## ordered SbSe₀.₅S₁.₅ (space group Cm)
r2SCAN+rVV10 results
remark: doubtful: it includes the strain energy of another functional's geometry
formation energy referenced to the C2/m phases of SbSe₂ and SbS₂: -2.544 meV per atom